Compound  Space group  Case  Method  Trap level Et − Ev (+2/+1) [eV]  Trap depth Ec − Et (+2/+1) [eV]  Trap level Et − Ev (+1/0) [eV]  Donor ionization energy (+1/0) [eV]  Trap level Et − Ev (0/-2) [eV]  Trap depth Ec − Et (0/-2) [eV]
aluminium orthovanadate (AlVO₄)  No. 12  Oᵢ  r²SCAN with HSE06 band edges  1.04  2.83  1.68  2.19  2.26  1.61